We ran vdW-DF-cx on C$_{14}$H$_{10}$Cl$_4$FeO$_2$S$_7$ in P$\bar{1}$, no. 2 and found that its unit cell volume is 1076 Å³ and its number of formula units Z is 2.
We ran PBE on NbWC2 in P-6m2 and found that its volume of the conventional unit cell is 44.16 Å³ and its number of formula units Z is 1.
We ran HSE06 on Ga$_2$Al$_4$O$_9$ in C2/c, no. 15 and found that its unit-cell volume is 531.0 Å³ and its number of atoms in the cell is 60.
When Sn (elemental tin) in Pm$\bar{3}$m, no. 221 is calculated with SevenNet-0 (machine-learned potential), the unit cell volume (1 atom) is 29.52 Å³.